formula & space group & functional & result \\
\hline
Cu2 Ga2 S1 Se3 & C2 & HSEsol & unit cell volume 329.0 Å³; number of formula units Z 2 \\
W3ZnCd2Al6 & Fmmm & hybrid DFT (HSE06) & unit cell volume (48 atoms) 754.6 Å³ \\
Bi4 Br1 O4 P1 & C2/m & PBE+D3(BJ) & unit cell volume (Z = 2) 386.4 Å³; volume per atom 19.32 Å³ \\
wurtzite ZnTe & P63mc & DFT (r2SCAN) & unit cell volume 114.4 Å³; number of atoms in the cell 4 \\
Y2ScAlN4 & I4/mmm & SevenNet-l3i5 (machine-learned potential) & unit cell volume 205.0 Å³; number of formula units Z 2 \\
Sr2LaAu & Amm2 & DFT (r2SCAN) & unit cell volume (Z = 2) 338.6 Å³ \\
Ba1 Te3 Tl4 & P4/ncc & r2SCAN+rVV10 & unit cell volume (32 atoms) 1132 Å³ \\
Hf1 N2 Ti2 & Immm & PET-MAD-S 1.6 (machine-learned potential) & unit cell volume (Z = 2) 122.4 Å³ \\
Co1 Fe1 Ni8 Pd1 Pt1 & Pm & DFT-PBE & unit cell volume 142.0 Å³; number of formula units Z 1 \\
TaN (tantalum nitride) & P-62m & DFT-PBEsol & unit cell volume 67.45 Å³; number of formula units Z 3 \\
Al1 Cu4 Ga3 Ir4 Zr4 & P-43m & DFT-PBEsol & unit cell volume 244.8 Å³; number of formula units Z 1 \\
Al1 In1 Sn2 & P4/mmm & PET-MAD-S 1.6 (machine-learned potential) & unit cell volume (4 atoms) 96.92 Å³; volume per atom 24.23 Å³ \\
Mo1 Ti3 Zn2 & Cmmm & r2SCAN+SOC & unit cell volume (Z = 2) 185.7 Å³; volume per atom 15.47 Å³ \\
NaLi2F3 & I4/mmm & DFT-PBEsol & unit cell volume 118.7 Å³; number of atoms in the cell 12 \\
Ag1 Ce2 Li3 & R-3m & DFT-PBEsol & unit cell volume (hexagonal axes, Z = 3) 371.7 Å³; volume per atom 20.65 Å³ \\
C2 Cl2 Hf2 Ti1 & R-3m & r2SCAN+rVV10 & unit cell volume (hexagonal axes) 324.0 Å³; number of formula units Z 3 \\
orthorhombic PtSi & Pnma & PET-MAD-S 1.6 (machine-learned potential) & unit cell volume 121.3 Å³; number of formula units Z 4 \\
RbH & P63/mmc & AM05 & unit cell volume 107.8 Å³; number of atoms in the cell 4 \\
Al2 Br7 K1 & P21/c & r2SCAN+rVV10 & unit cell volume 1325 Å³; number of formula units Z 4 \\
Ca1 Pt6 Sr3 Zn2 & R3m & DFT-PBEsol & unit cell volume (hexagonal axes) 683.8 Å³; number of formula units Z 3 \\
Fe1 Ge2 Pd2 & Pmma & DFT-PBE & unit cell volume (10 atoms) 161.0 Å³ \\
C2 Hg1 N2 S2 & C2/m & optPBE-vdW & unit cell volume (14 atoms) 290.9 Å³ \\
MgCu2SnSe4 & I-4 & DFT-PBEsol & unit cell volume (16 atoms) 378.1 Å³ \\
In4GaNAs4 & I-4 & PET-OMat-S (machine-learned potential) & unit cell volume (Z = 2) 502.5 Å³ \\